PBEsol+DMFT run on CrFeIr2 in P2/m finished: calculated band gap = 0.00 eV
r2SCAN run on Y4Hf3O12(001) slab in P-1, top layer 2 O, then Hf finished: surface energy = 1.40 J/m2
r2SCAN+rVV10 run on CH8N10 in P-1 finished: electron density of states mass = 7.1 m_e, effective density of conduction states at 300 K = 4.7e+20 per cm³, distance to the next conduction band = 0.02 eV, hole mass = 10 m_e, hole density of states mass = 11 m_e, effective density of valence states at 300 K = 8.8e+20 per cm³
r2SCAN run on Sr5Pb4 in Pnma finished: states at the Fermi level per eV per atom of its element (Sr 4d) = 0.49, states at the Fermi level per eV per atom of its element (Pb 6s) = 0.007, states at the Fermi level per eV per atom of its element (Pb 6p) = 0.89
r2SCAN+rVV10 run on I4/mmm CsAuCl3(001) grown on Pnna GeAsSe(001) finished: work of separation = 0.18 J/m², shortest distance across = 3.47 Å, interface dipole = -0.35 eV
r2SCAN+U run on Np2NCl3 in C2/m finished: net moment = 0.00 μB/atom
r2SCAN run on Tc4Os4CN in P-6m2 finished: shear modulus = 238 GPa, Young's modulus = 595 GPa
r2SCAN+rVV10 run on Ca3SbP in Pnma finished: mean Bader charge (Ca) = 1.42 e, mean Bader charge (Sb) = -2.11 e, mean Bader charge (P) = -2.15 e
r2SCAN run on Sc3Ru2Ga4 in C2/m finished: shear modulus = 60.3 GPa, Young's modulus = 154 GPa, Poisson ratio = 0.28, density = 6.70 g/cm³, hydrostatic bulk modulus = 113 GPa, universal anisotropy index = 0.31
r2SCAN run on a-Hf23.6Sc11.6O64.7 (remark: a learned potential made the glass) finished: static dielectric constant = 19.887
PBEsol run on γ-CsPbI3, -0.8% uniaxial strain along [100] finished: lowest optical phonon at the zone centre (negative if imaginary) = 16.82 cm⁻¹
r2SCAN run on RbPrCr2O8 in P-3m1 finished: electrons per atom (filled shells, Rb 4p) = 6.0, band centre from the valence band top (filled shells, Rb 4p) = -8.01 eV, electrons per atom (filled shells, Pr 5d) = 1.1, band centre from the valence band top (filled shells, Pr 5d) = -2.58 eV, electrons per atom (filled shells, Cr 3d) = 3.9, band centre from the valence band top (filled shells, Cr 3d) = -3.37 eV
r2SCAN run on BiSbS3 in C2/m finished: electronic permittivity by r2SCAN = 10.55
r2SCAN run on CuFeCrS4 in P4122 finished: bulk over shear modulus = 2.11, longitudinal sound speed = 5.98 km/s, transverse sound speed = 3.23 km/s, mean sound speed = 3.60 km/s, Debye temperature = 422 K, minimum lattice thermal conductivity = 1.1 W/(m K)
rev-vdW-DF2 run on Ga2SeS in R3m finished: volume = 23.3 Å³/atom
PBEsol run on ZrNbGe2Sb2 in P4mm finished: volume = 19.6 Å³/atom